Simulation summary

Q: What does GGA-PBEsol give for LiGaMo2O8 (P-1)?
A: The cell volume V (24 atoms) is 310.3 Å³ and the volume per atom is 12.93 Å³.

Task: estimate the GGA-PBEsol result for tetragonal HfZr2S6 (I4/mmm).
Answer: cell volume V 352.9 Å³ and number of formula units Z 2